{"formula": "Na3LuI6", "sg": "C2, monoclinic", "xc": "r²SCAN+rVV10", "net moment per formula unit [μB]": 0.00}
{"formula": "Ba3Ti2O7", "sg": "I4/mmm", "xc": "DFT (r2SCAN)", "net moment per formula unit [μB]": 0.00}
{"formula": "WVO4", "sg": "Cmmm, orthorhombic", "xc": "LDA+U", "net moment per formula unit [μB]": 2.13}
{"formula": "NpRh2Ge2", "sg": "I4/mmm, tetragonal", "xc": "DFT (r2SCAN)", "net moment per formula unit [μB]": 4.42}
{"formula": "Pd3Si", "sg": "Pnma, orthorhombic", "xc": "DFT (PBEsol)", "net moment per formula unit [μB]": 0.00}
{"formula": "K2(HF)4F2·H2O", "sg": "C2, monoclinic", "xc": "r²SCAN+rVV10", "net moment per formula unit [μB]": 0.00}
{"formula": "BaHgO2", "sg": "P63/mmc, hexagonal", "xc": "hybrid DFT (HSE06)", "net moment per formula unit [μB]": 0.00}
{"formula": "Tl2SeS", "sg": "Fmmm, orthorhombic", "xc": "HSE06+D3", "net moment per formula unit [μB]": 0.00}
{"formula": "Mn3Fe3Co2Ni4", "sg": "P4/mmm, tetragonal", "xc": "DFT (r2SCAN)", "net moment per formula unit [μB]": 27.73}
{"formula": "Cu7Mn11O24", "sg": "P1, triclinic", "xc": "r²SCAN+U", "net moment per formula unit [μB]": 36.00}
{"formula": "LiTl2LuCl6", "sg": "Fm-3m", "xc": "DFT (r2SCAN)", "net moment per formula unit [μB]": 0.00}
{"formula": "Si3BP5", "sg": "P222", "xc": "r²SCAN+rVV10", "net moment per formula unit [μB]": 0.00}